Calculations on a two-dimensional (2D) nanosheet of ordered Hf$_{0.4}$Zr$_{0.4}$Ti$_{0.2}$Se$_{2}$ [Cm] (2-layer stack) with rVV10 yield a cleaving energy of 0.4 J m⁻².